We ran r2SCAN+rVV10 with HSE06 band edges on Ag2BaGeS4 (001) on top of Ag3PS4 (100) and found that its valence band lineup (Ag2BaGeS4 measured from Ag3PS4) is 0.496 eV and its conduction band lineup (Ag2BaGeS4 measured from Ag3PS4) is -0.174 eV.
We ran r2SCAN+rVV10 with HSE06 band edges on Fm-3m LiF(100) on Fm-3m CsH(100) and found that its valence band lineup (LiF measured from CsH) is -4.75 eV and its conduction band lineup (LiF measured from CsH) is 3.88 eV.
When Te3SeO8 (001) on top of RuSi (110) is calculated with r2SCAN+rVV10 with HSE06 band edges, the valence band lineup (Te3SeO8 measured from RuSi) is -2.02 eV and the conduction band lineup (Te3SeO8 measured from RuSi) is 1.20 eV.
We ran r2SCAN+rVV10 with HSE06 band edges on SnTe (100) on top of CaO2 (001), coincidence cell 2 and found that its valence band lineup (SnTe measured from CaO2) is 2.18 eV and its conduction band lineup (SnTe measured from CaO2) is -2.68 eV.
We ran r2SCAN+rVV10 with HSE06 band edges on ZnTe (110) on top of AlInAs2 (100) [zincblende (110)], coincidence cell 3 (remark: this method missed its lab check) and found that its valence band lineup (ZnTe measured from AlInAs2) is -0.07 eV and its conduction band lineup (ZnTe measured from AlInAs2) is 0.57 eV.
We ran r2SCAN+rVV10 with HSE06 band edges on ScAlN2 (100) [wurtzite (11-20)] on top of BiNbO4 (010) and found that its valence band lineup (ScAlN2 measured from BiNbO4) is 1.97 eV and its conduction band lineup (ScAlN2 measured from BiNbO4) is 2.04 eV.
We ran r2SCAN+rVV10 with HSE06 band edges on Ba3P4 (110) on top of MgO (100) and found that its valence band lineup (Ba3P4 measured from MgO) is 3.01 eV and its conduction band lineup (Ba3P4 measured from MgO) is -2.62 eV.
We ran r2SCAN+rVV10 with HSE06 band edges on Li2O (111) on top of ZnF2 (101) and found that its valence band lineup (Li2O measured from ZnF2) is 2.95 eV and its conduction band lineup (Li2O measured from ZnF2) is 3.46 eV.
We ran r2SCAN+rVV10 with HSE06 band edges on CaS (100) on top of BaHfN2 (001), coincidence cell 2 and found that its valence band lineup (CaS measured from BaHfN2) is -2.56 eV and its conduction band lineup (CaS measured from BaHfN2) is -1.31 eV.
When AlNbO4 (110) on top of PbSe (110) is calculated with r2SCAN+rVV10 with HSE06 band edges, the valence band lineup (AlNbO4 measured from PbSe) is -3.21 eV.
When La2Pd2O5 (100) on top of WSe2 (0001) is calculated with r2SCAN+rVV10 with HSE06 band edges, the valence band lineup (La2Pd2O5 measured from WSe2) is -0.48 eV and the conduction band lineup (La2Pd2O5 measured from WSe2) is 0.97 eV.
We ran r2SCAN+rVV10 with HSE06 band edges on SrGd2O4 (001) on top of Sr3SiO5 (110) (remark: 4f levels left out) and found that its valence band lineup (SrGd2O4 measured from Sr3SiO5) is -0.47 eV and its conduction band lineup (SrGd2O4 measured from Sr3SiO5) is -0.99 eV.
When GdNbO4 (110) on top of CaBr2 (110) is calculated with r2SCAN+rVV10 with HSE06 band edges (remark: 4f levels left out), the valence band lineup (GdNbO4 measured from CaBr2) is 0.0178 eV and the conduction band lineup (GdNbO4 measured from CaBr2) is -0.680 eV.
We ran r2SCAN+rVV10 with HSE06 band edges on cubic BN (111)B on top of PbCl2 (001) and found that its valence band lineup (BN measured from PbCl2) is 1.47 eV.
We ran r2SCAN+rVV10 with HSE06 band edges on C2/m Al2O3(100) on F-43m CdSe(110) and found that its valence band lineup (Al2O3 measured from CdSe) is -1.80 eV and its conduction band lineup (Al2O3 measured from CdSe) is 3.44 eV.
We ran r2SCAN+rVV10 with HSE06 band edges on ZnTiO3 (10-14) on top of Y2O3 (110) and found that its valence band lineup (ZnTiO3 measured from Y2O3) is -0.49 eV and its conduction band lineup (ZnTiO3 measured from Y2O3) is -1.41 eV.
When Bi2Te3 (0001) on top of YOF (0001) is calculated with r2SCAN+rVV10 with HSE06 band edges, the valence band lineup (Bi2Te3 measured from YOF) is 2.10 eV and the conduction band lineup (Bi2Te3 measured from YOF) is -4.29 eV.
We ran r2SCAN+rVV10 with HSE06 band edges on Ag2BaGeS4 (001) on top of KCl (100) and found that its valence band lineup (Ag2BaGeS4 measured from KCl) is 2.77 eV and its conduction band lineup (Ag2BaGeS4 measured from KCl) is -2.19 eV.
When tetragonal GeO2 (100) on top of hexagonal CdSe (10-10) is calculated with r2SCAN+rVV10 with HSE06 band edges, the valence band lineup (GeO2 measured from CdSe) is -2.87 eV and the conduction band lineup (GeO2 measured from CdSe) is -0.58 eV.
We ran r2SCAN+rVV10 with HSE06 band edges on ThS2 (100) on top of SnF3 (100) and found that its valence band lineup (ThS2 measured from SnF3) is 1.97 eV and its conduction band lineup (ThS2 measured from SnF3) is -0.357 eV.
We ran r2SCAN+rVV10 with HSE06 band edges on LaSF (001) on top of Cu2O (110) and found that its valence band lineup (LaSF measured from Cu2O) is -1.86 eV and its conduction band lineup (LaSF measured from Cu2O) is -1.46 eV.
When P-3m1 SrZn2As2(10-11) on F-43m AlAs(110) is calculated with r2SCAN+rVV10 with HSE06 band edges, the valence band lineup (SrZn2As2 measured from AlAs) is 0.858 eV and the conduction band lineup (SrZn2As2 measured from AlAs) is -0.0341 eV.
When Pb2ZrTiO6 (110) [perovskite (100)] on top of orthorhombic BaTiO3 (100) is calculated with r2SCAN+rVV10 with HSE06 band edges, the valence band lineup (Pb2ZrTiO6 measured from BaTiO3) is 0.412 eV.
We ran r2SCAN+rVV10 with HSE06 band edges on Fm-3m MgO(100) on Ima2 Ba2In2O5(100) and found that its valence band lineup (MgO measured from Ba2In2O5) is -2.48 eV and its conduction band lineup (MgO measured from Ba2In2O5) is 2.04 eV.
When AlGaAs2 (100) [zincblende (110)] on top of Mg3Sb2 (0001) is calculated with r2SCAN+rVV10 with HSE06 band edges, the valence band lineup (AlGaAs2 measured from Mg3Sb2) is -0.31 eV and the conduction band lineup (AlGaAs2 measured from Mg3Sb2) is 0.92 eV.
We ran HSE06 hybrid DFT on cubic CdSe (110) on top of CuAlTe2 (110), coincidence cell 4 (remark: this method missed its lab check) and found that its valence band lineup (CdSe measured from CuAlTe2) is -0.87 eV and its conduction band lineup (CdSe measured from CuAlTe2) is -1.59 eV.
We ran r2SCAN+rVV10 with HSE06 band edges on ZnSe (100) on top of Ga2AsP (001) [zincblende (100)], coincidence cell 4 (remark: not checked against measurements) and found that its valence band lineup (ZnSe measured from Ga2AsP) is -0.43 eV and its conduction band lineup (ZnSe measured from Ga2AsP) is 0.15 eV.
We ran r2SCAN+rVV10 with HSE06 band edges on TiS2 (0001) on top of Ge (100), coincidence cell 2 and found that its valence band lineup (TiS2 measured from Ge) is -0.137 eV and its conduction band lineup (TiS2 measured from Ge) is -0.194 eV.
When P3121 BaZnO2(10-10) on P63/mmc MoSe2(0001) is calculated with r2SCAN+rVV10 with HSE06 band edges, the valence band lineup (BaZnO2 measured from MoSe2) is -0.72 eV and the conduction band lineup (BaZnO2 measured from MoSe2) is 1.86 eV.
When I-42d AgAlS2(101) on I-42d AgGaS2(101) is calculated with HSE06 hybrid DFT (remark: not checked against measurements), the valence band lineup (AgAlS2 measured from AgGaS2) is -0.27 eV and the conduction band lineup (AgAlS2 measured from AgGaS2) is 0.64 eV.
When BeF2 (10-11) on top of GaAs (110) is calculated with r2SCAN+rVV10 with HSE06 band edges, the valence band lineup (BeF2 measured from GaAs) is -7.20 eV and the conduction band lineup (BeF2 measured from GaAs) is 2.56 eV.
We ran r2SCAN+rVV10 on P-4m2 InGaAs2(112) [zincblende (110)] on F-43m AlAs(110) (remark: not checked against measurements) and found that its valence band lineup (InGaAs2 measured from AlAs) is 0.65 eV and its conduction band lineup (InGaAs2 measured from AlAs) is -0.79 eV.